Simulation summary

tetragonal YbRu2P2 (I4/mmm, no. 139)
functional: r2SCAN
bulk modulus: 144 GPa

tetragonal Zr4PtSi (P4/mcc, no. 124)
functional: r2SCAN
energy of formation: -0.80 eV/atom

ScGaMoO6 (P42nm)
functional: r2SCAN
electron Frohlich coupling: 2.48
electron polaron binding: 213 meV
electron polaron mass: 2.5 m_e
hole Frohlich coupling: 2.81
hole polaron binding: 244 meV
hole polaron mass: 3.7 m_e

W3Fe (Cmmm)
functional: r2SCAN
states at the Fermi level per eV per atom of its element (W 5d): 0.42
states at the Fermi level per eV per atom of its element (Fe 3d): 0.41